Crystal, Symmetry, Case, observed, Method, Remark, Result
amorphous HfO2, -, "tungsten substituting for hafnium, site-averaged", -, hybrid DFT (HSE06), this method failed its lab check; a learned potential made the glass, transition level above valence band (+2/+1) 2.93 eV; transition level below conduction band (+2/+1) 2.68 eV; transition level above valence band (+1/0) 3.61 eV; transition level below conduction band (+1/0) 2.00 eV; transition level above valence band (0/-1) 4.47 eV; transition level below conduction band (0/-1) 1.15 eV
Mg(BH4)2, P42nm, -, -, DFT (r2SCAN), has imaginary modes, electronic permittivity 2.62; refractive index 1.62; birefringence 0.014; reflectance below the gap 0.056; electronic polarisability 7.87 Å³ per formula unit; highest polar longitudinal frequency 2540 cm-1
Ca2PF, Pmmn, "+3% equibiaxial strain in (001), other strain components zero", -, GW (G0W0 from HSE06), -, calculated smallest direct gap 2.601 eV
BaMo6S8, R-3, -, -, DFT (r2SCAN), -, magnetisation 0.074 T; spin polarisation at Fermi level -6 %
Fm-3m Rb2O(111) on P-4m2 AlGaAs2(001) [zincblende (100)], -, -, -, r²SCAN+rVV10, -, work of separation 0.83 J/m²; shortest distance across 1.77 Å; interface dipole -2.58 eV
NbTeSe2, P2/m, -, -, r²SCAN+rVV10, -, nearest neighbours (Nb–Se) 2.59 Å; nearest neighbours (Te–Te) 2.72 Å
AgAuCuZn, Pmmm, -, -, rMS-RPBEl, -, density of states within about 0.2 eV of the Fermi level 0.286 states/eV per atom; mean Fermi velocity 10.37 10⁵ m/s
Sr2Ag2Au4Al, I4/mmm, -, -, DFT (r2SCAN), -, field gradient Vzz (Sr) -1.04 ×10²¹ V/m²; field gradient's asymmetry (Sr) 0.00; quadrupole coupling size (Sr) 7.64 MHz; highest NQR line (Sr) 1.27 MHz; field gradient Vzz (Ag) -4.83 ×10²¹ V/m²; field gradient's asymmetry (Ag) 0.00
Li2Sb, P-62c, electrons as charge carriers, -, HSE06 + spin-orbit coupling, -, highest power factor over relaxation time (300 K) 1.2 ×10¹⁰ W/(m K² s)
CoAsP, P21, -, -, DFT (r2SCAN), -, gap slope with pressure -1.5 meV/GPa; calculated gap slope with log volume 0.24 eV; calculated least direct gap slope with log volume 0.24 eV; hydrostatic bulk modulus 156 GPa
Nb6WAl, Amm2, -, -, DFT (r2SCAN), -, unscreened plasma energy of free electrons 4.17 eV; least unscreened plasma energy over polarisations 3.27 eV; lowest plasmon 21.49 eV; plasmonic quality −ε1/ε2 at 633 nm 0.35; sunlight absorbed by an opaque piece 34 %; daylight through a 10 nm film 17 %
Na3CaFe2(PO4)3, R-3c, -, -, "r²SCAN+U, with HSE06's ε∞", -, polar coupling factor 1/ε∞ − 1/ε0 0.271
Mg3HgTe4, P-43m, Ni on Mg's site, -, r²SCAN+rVV10 with HSE06 band edges, -, zero phonon line (hole capture at charge -1) 1.55 eV; relaxation energy (hole capture at charge -1) 0.22 eV; mean phonon energy (hole capture at charge -1) 18 meV; lower bound on the Huang Rhys factor (hole capture at charge -1) 12.3; classical barrier to nonradiative capture (hole capture at charge -1) 2.02 eV; emission peak if radiative (hole capture at charge -1) 1.33 eV
Fe5Ga3Ge2, Cmcm, -, -, DFT (r2SCAN), -, shear modulus 68.9 GPa; Young's modulus 174 GPa; Poisson ratio 0.26; density 7.64 g/cm³; hydrostatic bulk modulus 123 GPa; universal anisotropy index 0.17
"amorphous In–Hf–Zn–O (25.3 at.% In, 10.7 at.% Hf, 2.3 at.% Zn and 61.7 at.% O)", -, -, -, r²SCAN+rVV10, a learned potential made the glass, density 7.56 g/cm³
Ca3LaAs3, R3c, -, -, r²SCAN+rVV10, -, magnetic moment 0.00 μB per atom
antiperovskite Mg3AsN, -, -, -, DFT (r2SCAN), -, electron effective mass 0.33 electron masses
solid hydrogen peroxide (HO), P41212, at 8 GPa, -, HSE06+BSE, -, binding energy of the lowest direct exciton 3.275 eV; energy of the lowest bright exciton 4.568 eV; refractive index at 589 nm with excitons 1.672
BaRh2Si9, C2/c, "carbon substituting for silicon, 4e site, x = 0, y = 0.75, z = 0.25, in the growth limit that most favours the defect", -, r²SCAN with HSE06 band edges, -, formation energy with Fermi level in mid gap 2.08 eV
Pd2AuF6, C2/m, -, -, r²SCAN+rVV10, -, formation energy -1.19 eV per atom
SrScAsO, Pmc21, -, -, DFT (r2SCAN), elastically unstable, elastic constant (C11) 62.2 GPa; elastic constant (C12) 45.5 GPa; elastic constant (C13) 35.2 GPa; elastic constant (C22) 57.0 GPa; elastic constant (C23) 29.7 GPa; elastic constant (C33) 134 GPa
SmPO4, P21/c, -, "static permittivity 11.1 (ceramic, at microwave frequency)", hybrid DFT (HSE06), -, static dielectric constant 11.3
PdNi2Ge4, R-3m, -, -, r²SCAN+rVV10, -, density of states within about 0.2 eV of the Fermi level 0.311 states/eV per atom
Y6NS5, C2/m, -, -, DFT (r2SCAN), -, "electrons per atom (filled shells, Y 4d) 1.9; band centre from the Fermi level (filled shells, Y 4d) -3.59 eV; electrons per atom (filled shells, N 2p) 4.1; band centre from the Fermi level (filled shells, N 2p) -4.08 eV; electrons per atom (filled shells, S 3p) 4.6; band centre from the Fermi level (filled shells, S 3p) -5.43 eV"